Calculated properties

Crystal, Symmetry, Functional, Result
Ni₅RuRh₄, "C2/m, No. 12", r²SCAN, ruthenium electric field gradient (Vzz) 0.65 ×10²¹ V/m²; ηQ(Ru) 0.16; Ru quadrupolar coupling magnitude 7.22 MHz; highest-frequency Ru NQR line 2.16 MHz
Zr₃Ru₄Zn, "R-3m, No. 166", r²SCAN, zinc electric field gradient (Vzz) -0.28 ×10²¹ V/m²; ηQ(Zn) 0.00; Zn quadrupolar coupling magnitude 0.821 MHz; highest-frequency Zn NQR line 0.246 MHz